Calculated properties

Task: estimate the r2SCAN+rVV10 result for tetragonal As2Mg7Te6Zn2 (P-4m2, tetragonal).
Answer: unit-cell volume 497.4 Å³, number of atoms in the cell 17 and volume per atom 29.26 Å³

Task: estimate the PBE+D3(BJ) result for hexagonal NbSe4V (P-6m2, hexagonal).
Answer: unit-cell volume 121.5 Å³ and number of atoms in the cell 6

Task: estimate the PET-OMat-S (machine-learned potential) result for monoclinic Cd4S3Se6TeZn6 (Pm, monoclinic).
Answer: unit-cell volume 510.4 Å³ and number of formula units Z 1

Task: estimate the RPBE result for antifluorite sodium telluride.
Answer: unit-cell volume 414.5 Å³ and number of atoms in the cell 12

Q: What does DFT (PBEsol) give for orthorhombic zinc orthoarsenite (Zn3As2O6) (Pbam, orthorhombic)?
A: The unit-cell volume is 691.2 Å³, the number of atoms in the cell is 44 and the volume per atom is 15.71 Å³.

Q: What does DFT-LDA give for orthorhombic CdTe2Zn (Pmc21, orthorhombic)?
A: The unit-cell volume is 243.3 Å³ and the number of formula units Z is 2.

Task: estimate the r2SCAN+rVV10 result for monoclinic La2O7SrW (P21/c, monoclinic).
Answer: unit-cell volume 640.6 Å³ and number of formula units Z 4

Task: estimate the DFT (r2SCAN) result for orthorhombic O2PbTiZr (Cmcm, orthorhombic) (remark: doubtful).
Answer: unit-cell volume (Z = 4) 317.7 Å³